DFT results

amorphous B₀.₄₅Si₀.₃₂P₀.₂₃O₁.₈₉ / r2SCAN+rVV10 (remark: a learned potential made the glass; the cells have voids) / phonon entropy at 300 K 1.64 k_B per atom / zero-point energy (ZPE) 116 meV per atom